Calculated properties

## BaMg2As2(10-11)/B2O3(01-11) interface
r²SCAN+rVV10 results
work of separation: 0.890 J/m²
shortest distance across: 1.98 Å
interface dipole: -1.18 eV

## NbSe2(0001)/ZrW2(111) interface
r²SCAN+rVV10 results
work of separation: 2.64 J/m²
shortest distance across: 2.50 Å
contact potential: 2.29 eV

## InGaAs2(100) [zincblende (110)]/VFeSb(110) interface
r²SCAN+rVV10 results
work of separation: 2.40 J/m²
shortest distance across: 2.30 Å
interface dipole: -0.0141 eV

## CuAl(001)/BaSrTi2O6(110) [perovskite (100)] interface
r²SCAN+rVV10 results
remark: this method failed a lab check: work of separation
work of separation: 2.26 J/m²